First-principles data

compound, space group, system, theory, tensile surface stress averaged over directions [N/m]
CN₂Zr₃ (0001), P3̄m1, terminated by a half layer of Zr over N, r2SCAN, -0.3
FeMnSc (011), Imma, terminated by a half layer of Fe over Sc, r2SCAN, 0.8
B₈Nb₇Ru₆ (112̄0), P6/m, terminated by Nb over NbB, r2SCAN, 2.9
PbYb (100), P4/mmm, terminated by a half layer of Yb over Pb, r2SCAN, 0.0
AuGe₂LaPd (100), P4/nmm, terminated by AuGe2LaPd over AuGe2LaPd, r2SCAN, 2.4
As₂LaNi₂ (100), P4/nmm, terminated by As2LaNi2 over As2LaNi2, r2SCAN, 2.4
Rb2TiBr6, Fm-3m, "(110) surface, ending in 2 Br over Rb2TiBr2", r2SCAN+rVV10, 0.0
AuRuSc₂ (101), P4/mmm, terminated by a half layer of Ru over Sc, r2SCAN, 0.3
MgHg2CdSe4, I-42m, "(102) surface, ending in MgHg2CdSe4 over MgHg2CdSe4", r2SCAN+rVV10, 0.3
spinel Co₂CuS₄ (111), -, terminated by a half layer of Co over Cu, r2SCAN, 0.0
GeHfRu (101̄0), P6̄2m, terminated by Hf over Ge, r2SCAN, 4.0
SrRh2O4, Pmmn, "(001) surface, ending in half a plane of Rh over Sr", r2SCAN, -0.2